## ilmenite cadmium titanate
r²SCAN results
bulk modulus divided by modulus of rigidity: 3.02
longitudinal sound velocity v_L: 6.49 km/s
S-wave velocity V_S: 3.11 km/s
average speed of sound: 3.50 km/s
Debye temperature T_D: 457 K
κ_min: 1.4 W m-1 K-1
observed: longitudinal speed of sound = 6.49 km/s (ilmenite structure, polycrystal), transverse speed of sound = 3.23 km/s (ilmenite structure, polycrystal)

## YMg3Cu2 (P63/mmc)
r²SCAN results
remark: metallic, and in good metals electrons carry most of the heat
bulk modulus divided by modulus of rigidity: 2.30
longitudinal sound velocity v_L: 4.82 km/s
S-wave velocity V_S: 2.53 km/s
average speed of sound: 2.83 km/s
Debye temperature T_D: 313 K
κ_min: 0.76 W m-1 K-1

## La2Pt8Ge (Amm2, orthorhombic)
r²SCAN results
remark: metallic, and in good metals electrons carry most of the heat
bulk modulus divided by modulus of rigidity: 2.96
longitudinal sound velocity v_L: 4.05 km/s
S-wave velocity V_S: 1.96 km/s
average speed of sound: 2.20 km/s
Debye temperature T_D: 245 K
κ_min: 0.62 W m-1 K-1

## Fe2PdPt (P4/mmm, tetragonal)
r²SCAN results
remark: metallic, and in good metals electrons carry most of the heat
bulk modulus divided by modulus of rigidity: 2.45
longitudinal sound velocity v_L: 4.97 km/s
S-wave velocity V_S: 2.55 km/s
average speed of sound: 2.86 km/s
Debye temperature T_D: 355 K
κ_min: 0.97 W m-1 K-1